DFT results

1. Cs2Cu3CoF10 (P-1, triclinic): r²SCAN+U ΔE_f -2.3 eV/atom
2. Sc4Zn2In5 (P2/m, monoclinic): r2SCAN ΔE_f -0.5 eV/atom
3. RbK2NaBr4 (P2/m, monoclinic): LDA ΔE_f -1.9 eV/atom
4. NbMoCo (Fddd, orthorhombic): r2SCAN ΔE_f 0.0 eV/atom
5. In4Ge2TeS (I-4, tetragonal): HSE06 ΔE_f -0.2 eV/atom
6. Al7P2As3N2 (R3m, rhombohedral): PBEsol ΔE_f -0.5 eV/atom
7. In4SbP3 (Pm-3m, cubic): PBEsol ΔE_f 0.1 eV/atom
8. Ca2Zn6SiGe (Amm2, orthorhombic): optB88-vdW (remark: doubtful: it includes the strain energy of another functional's geometry) ΔE_f -0.4 eV/atom
9. Sr2MoO5 (P21/c): r2SCAN ΔE_f -2.8 eV/atom
10. Ru3Ge (P63/mmc): r2SCAN ΔE_f 0.1 eV/atom
11. Hf3Al3C5 (P6_3/mmc, hexagonal): r²SCAN+rVV10 ΔE_f -0.7 eV/atom
12. NiMnSe4 (P2/m): r²SCAN+rVV10 ΔE_f -0.5 eV/atom
13. KNa2AcI6 (R3, rhombohedral): r²SCAN+rVV10 ΔE_f -1.6 eV/atom
14. CaLaZn10 (Pmmm, orthorhombic): r2SCAN ΔE_f -0.3 eV/atom
15. Mg2Zn3S4O (C2, monoclinic): PBEsol ΔE_f -1.2 eV/atom
16. NbSnS2Se2 (P-3m1, trigonal): rVV10 ΔE_f -0.6 eV/atom
17. Y2CoPtB (P4/mmm, tetragonal): HSE06 ΔE_f -0.4 eV/atom
18. TaAu3Zn2 (P4/mmm, tetragonal): r2SCAN ΔE_f -0.2 eV/atom
19. MgCoHfO4 (P4_122, tetragonal): r²SCAN+U ΔE_f -2.9 eV/atom
20. FeSi-type OsSi (P213): r2SCAN ΔE_f -0.4 eV/atom; vs observed: formation enthalpy -65.2 kJ/mol (298 K)
21. CaMg2La (Fm-3m, cubic): LDA ΔE_f -0.1 eV/atom
22. C10H8N2O5 (Ima2, orthorhombic): r²SCAN+rVV10 ΔE_f -0.4 eV/atom
23. Ag2CuGaS4 (I-42m): r2SCAN ΔE_f -0.3 eV/atom
24. Ca3As2P (P-62m, hexagonal): LDA (remark: doubtful: it includes the strain energy of another functional's geometry) ΔE_f -1.2 eV/atom
25. Ti2TaW (F-43m, cubic): r2SCAN ΔE_f 0.0 eV/atom
26. CuAgB2Se4 (I-4, tetragonal): r2SCAN ΔE_f -0.1 eV/atom
27. BaGeF6 (R-3m, rhombohedral): PBEsol+D3(BJ) (remark: doubtful: it includes the strain energy of another functional's geometry) ΔE_f -3.1 eV/atom
28. Sc4HfTiIr6 (C2/m, monoclinic): r2SCAN ΔE_f -1.1 eV/atom
29. La4ZrAs5 (I4, tetragonal): r²SCAN+rVV10 ΔE_f -1.7 eV/atom
30. GaAsS4 (I-4, tetragonal): HSE06 ΔE_f -0.3 eV/atom
31. Zr2C (R-3m), no spin: r2SCAN ΔE_f -0.7 eV/atom
32. Y4CAsS2 (I4/mmm): r2SCAN ΔE_f -1.7 eV/atom